Simulation summary

formula & space group & theory & ħω_p (Drude) [eV] \\
\hline
AuLi$_{2}$Na & Fm$\bar{3}$m & r²SCAN, from the optical spectrum & 5.71 \\
CuZnAl & P-3m1 & r²SCAN, from the optical spectrum & 7.59 \\